DFT results

HSE06 run on Sc2Hf4Ga3N3 (C2/c, No. 15) finished: calculated energy band gap = 0.00 eV
PET-OMAD-S (machine-learned potential) run on ordered CdGe0.5Si0.5N2 (I-4, No. 82) finished: C44 = 101.8 GPa, Poisson's ratio (Hill) = 0.310, v_L (polycrystal) = 6.420 km/s, shear sound speed (polycrystalline) = 3.369 km/s, elastic Debye temperature θ_D = 485.2 K
r2SCAN run on Ra2EuSbO6 (Fm-3m, No. 225), 121Sb Mössbauer spectrum finished: isomeric shift of Sb referred to InSb = 8.02 mm/s, Sb quadrupole interaction eQV_zz = 0.02 mm/s, EFG tensor eigenvalue V_zz for Sb = -0.051 ×10²¹ V/m², Sb quadrupolar asymmetry parameter η_Q = 0.00
r²SCAN+rVV10 run on amorphous Ge34Sb34Te32 (remark: a learned potential made the glass; this method failed its lab check; its conductivities tend to be low) finished: Allen–Feldman κ at 600 K = 0.163 W/m·K
r²SCAN+rVV10 run on cubic Al (111)/orthorhombic BaPdS2 (110) junction, fit 2 (remark: this method failed a lab check: work of separation) finished: work per unit area to separate the interface into two free surfaces = 0.610 J m⁻²
r2SCAN run on Ba2NiCuAs2 (P-6m2, No. 187) finished: Cu–As nearest-neighbor distance = 2.44 angstrom, Ni–As nearest-neighbor distance = 2.44 angstrom, Ba–Ni nearest-neighbor distance = 3.37 angstrom
r²SCAN+rVV10 run on Na2FeSnS4 (I-4, No. 82) finished: hole effective mass in the ab plane = 2.1 m_0, c-axis hole mass m_h,c = 2.2 m_0
r2SCAN run on Ta4W3Mo4 (C2/m, No. 12) finished: plasma frequency ω_p = 6.03 eV, root-mean-square Fermi velocity = 7.37 ×10⁵ m/s, ρλ = 10.7 ×10⁻¹⁶ Ω m², minimum plasma energy ħω_p = 5.26 eV, maximum Drude plasma frequency = 6.84 eV, ρλ product along the best axis = 8.35 ×10⁻¹⁶ Ω m²
r²SCAN+rVV10 with dielectric-dependent hybrid r²SCAN band edges run on tetragonal ZnSnAs2 (100)/tetragonal MgGeAs2 (001) heterointerface (remark: not checked against measurements) finished: band offset VBM(ZnSnAs2) − VBM(MgGeAs2) = 0.39 eV, band offset CBM(ZnSnAs2) − CBM(MgGeAs2) = -0.67 eV
r²SCAN+rVV10 run on Fddd Ag2SeO4(011) on P31c Ge3N4(10-10) finished: work per unit area to separate the interface into two free surfaces = 1.65 J m⁻², d_min (film–substrate) = 1.84 angstrom, interface dipole barrier = -0.173 eV
r2SCAN run on Cu2Al3 (P-3m1, No. 164), Sc incorporated on the Cu sublattice (Sc_Cu), site fraction 1/18 finished: energy of substitution = 2.17 eV
r²SCAN+rVV10 run on cubic LaSe (100)/monoclinic Ag2SiS3 (001) junction (remark: this method failed a lab check: work of separation) finished: work per unit area to separate the interface into two free surfaces = 1.05 J m⁻²
r2SCAN run on Ca2InSbO6 (C2/m, No. 12) finished: electron mass parallel to the b-axis = 0.35 m_0, effective mass of electrons normal to the (100) plane = 0.39 m_0, electron effective mass along the c axis = 0.47 m_0
r2SCAN run on MgZnMo2N4 (P-3m1) finished: modulus of rigidity (G) = 134 GPa, Young's modulus of elasticity = 344 GPa, Poisson ratio = 0.28, D_calc = 7.11 g/cm³, hydrostatic bulk modulus = 264 GPa, A^U = 1.8
r2SCAN run on ordered Ba0.5Ca0.5Pd2Sn (P-6m2, No. 187) finished: worst-axis ρ_0λ = 68.8 ×10⁻¹⁶ Ω m²
r2SCAN run on Rb2Pu2O5 (P4/mmm, No. 123) finished: unsigned on-site spin magnetic moment (Pu, w/ SOC) = 3.29 Bohr magnetons
r²SCAN+rVV10 run on Sn4Bi2P (R-3m) finished: real part ε_1 of the complex permittivity for 633 nm light = -39, dielectric loss factor ε″ at 633 nm wavelength = 28
r2SCAN run on Pt6AuAl (P4/mmm, No. 123) finished: R(450 nm) = 61 %, R(550 nm) = 65 %, R(633 nm) = 66 %, R(650 nm) = 66 %
r²SCAN + SOC run on CuAu-ordered GaSb0.5As0.5 (P-4m2, No. 115), electron carriers (remark: The undoped crystal's own electrons and holes change the coefficient by 10 μV/K or more up to 10¹⁸ per cm³ at 600 K and up to 10¹⁹ at 900 K, and the second set's often at heavier doping and lower temperature too. Those values hang on the gap, and on giving electrons and holes the same relaxation time. r2SCAN usually makes a gap too narrow. HSE06 gives these bands a gap of 0.47 eV) finished: S at carrier concentration 1e+18 cm⁻³ and T = 300 K = -164 uV/K, S at carrier concentration 1e+19 cm⁻³ and T = 300 K = -114 uV/K, S at carrier concentration 1e+20 cm⁻³ and T = 300 K = -43 uV/K
r²SCAN with HSE06 band edges run on ScSe2 (C2/m, No. 12), Cl incorporated on the Se sublattice (Cl_Se), on the 4i (0.19, 0, 0.72) site finished: charge-state transition level (0/+1) referenced to the VBM = 0.88 eV, charge-state transition level (0/+1) under the CBM = 0.02 eV
r2SCAN run on Sc6Pt5Ag (Immm, No. 71) finished: modulus of rigidity (G) = 37.8 GPa, Young's modulus of elasticity = 104 GPa, Poisson ratio = 0.38, D_calc = 10.4 g/cm³, hydrostatic bulk modulus = 139 GPa, A^U = 0.71
r2SCAN run on FePd6Ni2 (Fmmm, No. 69), under biaxial strain of +1.2% in the (001) plane finished: magnetization M = 0.79 μB/atom
r2SCAN run on BaCu4TiO(PO4)4 (P4/nmm, No. 129) finished: E(VB) − E(VB−1) in the spin channel of the valence-band maximum = 0.00 eV
r2SCAN run on BaTiP2O8 (P-3m1, No. 164) (remark: doubtful) finished: hole eff. mass (directional harmonic avg.) = 2.218 m_0
r2SCAN run on CaZn3 (Cmcm, No. 63) finished: ε_2 at 3 eV excluding the intraband (Drude) term = 13, ε_2 at 5 eV excluding the intraband (Drude) term = 3.7
r²SCAN+rVV10 shifted to the HSE06 gap run on Li2(N2H4)(BH4)2 (P212121, No. 19) finished: RI (long-wavelength limit) = 1.56, electronic contribution to the dielectric constant = 2.44, refractive index at 589 nm = 1.58, birefringence Δn at long wavelengths = 0.034, birefringence at a wavelength of 589 nm = 0.035, Abbe number = 55
BLYP run on LuCu6Se8 (Fm-3m, No. 225) finished: average DOS within approximately ±0.4 eV of the Fermi level = 0.327 states/eV per atom
r²SCAN+rVV10 run on MnSnSe4 (P2/m), at 600 K (remark: metallic, and in good metals electrons carry most of the heat; the lattice part leaves out scattering by electrons, so may be too high) finished: κ_L along a in a single 100 nm grain = 3.9 W/m·K, single-grain lattice thermal conductivity κ_l (b axis, 100 nm grain) = 4.7 W/m·K, lattice thermal conductivity along the c axis within a single 100 nm grain = 0.82 W/m·K
HSE06 run on NpAsTe (P4/nmm, No. 129), uniaxial [001] strain of +1% finished: average DOS within approximately ±0.2 eV of the Fermi level = 0.645 states/eV per atom, spin polarization near E_F = 78.48 %, largest on-site spin moment = 3.340 Bohr magnetons
r2SCAN run on SrNiRhGe2 (P4/nmm, No. 129) finished: Sr 4d partial density of states at the Fermi level per eV per Sr atom = 0.35, Rh 4d partial density of states at the Fermi level per eV per Rh atom = 0.26, Ni 3d partial density of states at the Fermi level per eV per Ni atom = 0.54, Ge 4s partial density of states at the Fermi level per eV per Ge atom = 0.038, Ge 4p partial density of states at the Fermi level per eV per Ge atom = 0.35
SevenNet-0 (machine-learned potential) run on orthorhombic tungsten(VI) oxide (Pbcn, No. 60), 6 GPa finished: lowest optical phonon frequency at Γ (imaginary shown as negative) = -77.36 1/cm
HSE06 run on CaYLiS3 (C2/m, No. 12) (remark: without LO-TO splitting) finished: highest phonon wavenumber at q = 0 (without LO–TO splitting) = 410 1/cm